{"compound": "tetragonal Ni2Pt3Co2Pd", "space_group": "P4mm", "method": "EAM (force field)", "volume of the conventional unit cell [Å³]": 102.6, "number of atoms in the cell": 8}